Ca3Au2Sb2 (C2/m) | r2SCAN+rVV10 | electric field gradient V_zz at Sb 29.5 ×10²¹ V/m² | asymmetry parameter η of the Sb EFG tensor 0.64 | magnitude of C_Q(Sb) 387 MHz | highest NQR transition frequency for Sb 109 MHz
Ag2ZnSnTe2S2 (Fmm2), hole transport | r2SCAN with spin–orbit coupling (remark: The undoped crystal's own electrons and holes change the coefficient by 10 μV/K or more up to 10²⁰ per cm³ at 300 K, up to 10²⁰ at 600 K and up to 10²⁰ at 900 K, and the second set's often at heavier doping and lower temperature too. Those values hang on the overlap, and on giving electrons and holes the same relaxation time. r2SCAN can close a real gap. HSE06 gives these bands a gap of 0.24 eV) | Seebeck coefficient (1e+18 cm⁻³ doping, 900 K) 8 uV/K | Seebeck coefficient (1e+19 cm⁻³ doping, 900 K) 16 uV/K | Seebeck coefficient (1e+20 cm⁻³ doping, 900 K) 82 uV/K | Seebeck coefficient (1e+21 cm⁻³ doping, 900 K) 110 uV/K